At the r²SCAN level, the sodium strontium tantalum oxide NaSr3TaO6 (space group R-3c) (T = 300 K) shows a median free path ℓ of the phonons that carry heat of 33 nm, a v_median of heat-carrying phonons of 2.9 km s⁻¹ and a median relaxation time τ of the heat carriers of 9.4 ps.